Calculated properties

| Compound | Theory | Remark | Result |
|---|---|---|---|
| NiGa in which cobalt replaces 5 of 10 nickel atoms | r2SCAN | - | volume change on formation from the elements -20.5 %; heat of formation (ΔH_form) -0.286 eV/atom; energy above the convex hull of competing phases 0.027 eV/atom |
| CuBi in which aluminum replaces 2 of 12 bismuth atoms | r2SCAN | it fails the test of stability | volume change on formation from the elements -3.86 %; heat of formation (ΔH_form) 0.0816 eV/atom; energy above the convex hull of competing phases 0.15 eV/atom |
| Au3In in which lead replaces 2 of 6 indium atoms | r2SCAN | it fails the test of stability | volume change on formation from the elements -2.26 %; heat of formation (ΔH_form) -0.0934 eV/atom; energy above the convex hull of competing phases 0.018 eV/atom |
| Pt3In2 with Au on 4 of 12 Pt sites and Zn on 4 of 8 In sites | r2SCAN | - | volume change on formation from the elements 2.74 %; heat of formation (ΔH_form) -0.446 eV/atom; energy above the convex hull of competing phases 0.045 eV/atom |
| Pd2Sn with Pt substituted for 5 of the 16 Pd atoms and Pb for 2 of the 8 Sn atoms | r2SCAN | - | volume change on formation from the elements -10.69 %; heat of formation (ΔH_form) -0.4741 eV/atom; energy above the convex hull of competing phases 0.0429 eV/atom |
| CuGa2 phase | r2SCAN | - | volume change on formation from the elements -8.57 %; heat of formation (ΔH_form) -22.68 kJ/mol; energy above the convex hull of competing phases -6.3 kJ/mol |
| Ag3Sn phase | r2SCAN | - | volume change on formation from the elements -5.20 %; heat of formation (ΔH_form) -5.16 kJ/mol; energy above the convex hull of competing phases -5.2 kJ/mol; modulus of elasticity in tension 72.1 GPa; bulk modulus 89 GPa; modulus of elasticity in shear 26 GPa |
| AgIn with Zn on 2 of 10 Ag sites and Bi on 2 of 10 In sites | r2SCAN | it fails the test of stability | volume change on formation from the elements -3.52 %; heat of formation (ΔH_form) 0.0432 eV/atom; energy above the convex hull of competing phases 0.087 eV/atom |
| Pt2Al3 in which palladium replaces 1 of 8 platinum atoms | r2SCAN | - | volume change on formation from the elements 1.84 %; heat of formation (ΔH_form) -1.05 eV/atom; energy above the convex hull of competing phases 0.00101 eV/atom |
| Ag3Sn with Zn substituted for 2 of the 18 Ag atoms and Pb for 1 of the 6 Sn atoms | r2SCAN | - | volume change on formation from the elements -4.43 %; heat of formation (ΔH_form) 0.0161 eV/atom; energy above the convex hull of competing phases 0.032 eV/atom |
| Fe3Sn2 with Ni substituted for 2 of the 12 Fe atoms and Al for 2 of the 8 Sn atoms | r2SCAN | it fails the test of stability | volume change on formation from the elements -6.19 %; heat of formation (ΔH_form) -0.0556 eV/atom; energy above the convex hull of competing phases 0.0797 eV/atom |
| Ni2In3 in which silver replaces 4 of 8 nickel atoms | r2SCAN | - | volume change on formation from the elements -6.73 %; heat of formation (ΔH_form) -0.1033 eV/atom; energy above the convex hull of competing phases 0.036 eV/atom |